Crystal & Symmetry & Theory & Result \\
\hline
Ag$_2$Cu$_3$Al$_2$ & C2/m & DFT (PBEsol) & unit cell volume 193.5 Å³; number of atoms in the cell 14 \\
BaSrRu$_4$Ge$_2$AsP & Amm2 & r2SCAN+SOC & cell volume 399.0 Å³; number of formula units Z 2; volume per atom 19.95 Å³ \\
BaMnPtO$_6$ & P312 & r2SCAN+rVV10 & unit cell volume (9 atoms) 127.9 Å³; volume per atom 14.21 Å³ \\
MgCd$_3$S$_2$Se$_2$ & R3m & SCAN+rVV10 & conventional cell volume (hexagonal axes) 623.8 Å³; number of atoms in the cell 24 \\
SiGe$_7$ & P$\bar{4}$m2 & HSE06 hybrid DFT & volume of the conventional unit cell 180.4 Å³; number of formula units Z 1; volume per atom 22.55 Å³ \\
InVNAs & P3m1 & DFT (PBE) & unit cell volume 74.64 Å³; number of formula units Z 1 \\
LaWN3 & Cmcm & DFT (PBEsol) & cell volume V 298.9 Å³; number of formula units Z 4 \\
Tl2NiMnCl6 & P4/mbm & r2SCAN+U & conventional cell volume (20 atoms) 478.4 Å³; volume per atom 23.92 Å³ \\
Y$_2$In$_3$N$_5$ & P2/m & r2SCAN meta-GGA & unit cell volume 303.0 Å³; number of formula units Z 2; volume per atom 15.15 Å³ \\
NaTiHg & Cmcm & r2SCAN meta-GGA & unit cell volume (Z = 12) 783.0 Å³; volume per atom 21.75 Å³ \\
MnPS$_4$ & C2/m & r2SCAN+rVV10 & cell volume 494.0 Å³; number of formula units Z 4 \\
KBa$_2$AlTe$_4$ & I$\bar{4}$2m & r2SCAN+rVV10 & volume of the unit cell (16 atoms) 572.8 Å³; volume per atom 35.80 Å³ \\
CuPtCd$_4$ & P4/mmm & DFT (PBEsol) & volume of the unit cell (Z = 1) 122.1 Å³ \\
Sr$_2$CuO$_3$ (distrontium cuprate) & Immm & DFT (PBEsol) & unit cell volume 171.8 Å³; number of formula units Z 2 \\
LiLaS$_2$ & R$\bar{3}$m & HSE06 hybrid DFT & unit cell volume (hexagonal axes, Z = 3) 275.8 Å³; volume per atom 22.98 Å³ \\
CaTaNbO$_6$ & Pna2$_1$ & r2SCAN meta-GGA & unit cell volume (36 atoms) 446.8 Å³ \\